Calculated properties

DFT-PBEsol gives Br1 Cs1 H1 I1 [#6] a cell volume V of 163.6 Å³ and a number of formula units Z of 1.
DFT-PBEsol predicts that Mo5 N6 Ti1 [#12] has a cell volume V (Z = 2) of 232.8 Å³.
DFT-PBE gives As3 Ga2 In3 N2 [#8] a cell volume V (20 atoms) of 420.5 Å³.
PBEsol+SOC predicts that As2 Hg1 K2 Na2 [#166] has a cell volume V (hexagonal axes, 21 atoms) of 687.2 Å³.
optB86b-vdW gives Br6 Cu2 Sn1 [#148] a cell volume V (hexagonal axes, Z = 3) of 734.9 Å³.
PET-OMat-S (machine-learned potential) predicts that Ag2 Ru1 Sc3 [#123] has a cell volume V (Z = 1) of 114.2 Å³ and a volume per atom of 19.03 Å³.
DFT-HSE06 predicts that Co3 Fe1 [#187] (remark: doubtful) has a cell volume V of 48.76 Å³, a number of formula units Z of 1 and a volume per atom of 12.19 Å³.
BEEF-vdW predicts that Al6 Fe5 [#139] has a cell volume V of 271.3 Å³ and a number of atoms in the cell of 22.